formula, symmetry, functional, result
C10H8MnN6O4S2, P-1, r2SCAN+rVV10, mean Bader basin volume (Mn) 9.3 Å³; mean Bader basin volume (C) 10.3 Å³; mean Bader basin volume (O) 14.5 Å³; mean Bader basin volume (N) 12.5 Å³; mean Bader basin volume (H) 5.1 Å³; mean Bader basin volume (S) 30.3 Å³
KPuI₄, #36, r2SCAN+U, calculated band gap 1.52 eV